Calculated properties

Task: estimate the PBEsol result for neutral Hᵢ in ZnCd₂Mg₃S₆ (P3m1, #156) (supercell size: 48 atoms) (remark: doubtful: the moment doesn't fit the electron count, so bands are partly filled on this k-mesh).
Answer: net spin moment of the cell 0.778 μB and largest spin moment on one atom 0.044 μB

Task: estimate the r2SCAN with HSE06 band edges result for Si_{C} in rhombohedral B₄C (R3̄m, #166) (Wyck. 3a, frac. coords. 0 0 0, most defect-favoring growth limit) (remark: further charges may be stable).
Answer: formation energy with Fermi level in mid gap 0.56 eV